Computed values

We ran r2SCAN meta-GGA on Mo3Cr5 (Cmmm) and found that its resistivity times mean free path along worst axis is 67.2 ×10⁻¹⁶ Ω m².
We ran r2SCAN meta-GGA on TbAl (Pbcm) and found that its resistivity times mean free path along worst axis is 53.8 ×10⁻¹⁶ Ω m².
We ran r2SCAN meta-GGA on ScAu<sub>2</sub>Sb (P4/mmm) and found that its resistivity times mean free path along worst axis is 14.5 ×10⁻¹⁶ Ω m².
We ran r2SCAN meta-GGA on Sc<sub>4</sub>PtAg<sub>3</sub> (P4/mmm) and found that its resistivity times mean free path along worst axis is 11.9 ×10⁻¹⁶ Ω m².
When orthorhombic MnAl<sub>6</sub> is calculated with r2SCAN meta-GGA, the resistivity times mean free path along worst axis is 28.3 ×10⁻¹⁶ Ω m².
We ran r2SCAN meta-GGA on Hf<sub>2</sub>Pd<sub>3</sub>Au<sub>4</sub> (C2/m) and found that its resistivity times mean free path along worst axis is 28.7 ×10⁻¹⁶ Ω m².
We ran r2SCAN meta-GGA on Ti<sub>2</sub>NiZn<sub>3</sub> (P6/mmm) and found that its resistivity times mean free path along worst axis is 24.9 ×10⁻¹⁶ Ω m² and its spin polarisation of current is 13 %.
When Fe<sub>6</sub>RhPt<sub>5</sub> (Immm) is calculated with r2SCAN meta-GGA, the resistivity times mean free path along worst axis is 10.5 ×10⁻¹⁶ Ω m² and the spin polarisation of current is 42 %.
We ran r2SCAN meta-GGA on La<sub>2</sub>Pt<sub>4</sub>GaSi<sub>3</sub> (P-4m2) and found that its resistivity times mean free path along worst axis is 71.0 ×10⁻¹⁶ Ω m².
When MgIr<sub>2</sub>Ge<sub>2</sub> (P4/nmm) is calculated with r2SCAN meta-GGA, the resistivity times mean free path along worst axis is 32.3 ×10⁻¹⁶ Ω m².
When YMgB<sub>4</sub> (Pbam) is calculated with r2SCAN meta-GGA, the resistivity times mean free path along worst axis is 46.7 ×10⁻¹⁶ Ω m².
We ran r2SCAN meta-GGA on La<sub>2</sub>PdGe<sub>3</sub> (Pmm2) and found that its resistivity times mean free path along worst axis is 44.9 ×10⁻¹⁶ Ω m².
We ran r2SCAN meta-GGA on LaMn<sub>2</sub>Ni<sub>3</sub> (P6/mmm) and found that its resistivity times mean free path along worst axis is 18.6 ×10⁻¹⁶ Ω m² and its spin polarisation of current is 6 %.
When Cu<sub>2</sub>NiInS<sub>4</sub> (I-42m) is calculated with r2SCAN meta-GGA, the resistivity times mean free path along worst axis is 99.7 ×10⁻¹⁶ Ω m².
We ran r2SCAN meta-GGA on La2Pt9In (Cmmm) and found that its resistivity times mean free path along worst axis is 23.7 ×10⁻¹⁶ Ω m².
When EuMn<sub>2</sub>Sb<sub>2</sub> (P-3m1) is calculated with r2SCAN+rVV10, the resistivity times mean free path along worst axis is 438 ×10⁻¹⁶ Ω m² and the spin polarisation of current is 97 %.